First-principles data

| Formula | Symmetry | Method | Conventional cell volume [Å³] | Number of formula units Z |
|---|---|---|---|---|
| Au2InSeS2 | #9 | DFT-PBEsol | 540.1 | 4 |